Computed values

r²SCAN run on LaHfSbO6 (P312, trigonal) finished: formation energy from the elements = -2.95 eV per atom
PET-OMAD-S (machine-learned potential) run on Sn4HgSeTe4 (I4mm) finished: formation energy from the elements = -0.27 eV per atom
r²SCAN run on CoNi3 (Imm2, orthorhombic) finished: formation energy from the elements = 0.03 eV per atom
r²SCAN run on Mg4V5O9 (P-31m, trigonal) finished: formation energy from the elements = -2.55 eV per atom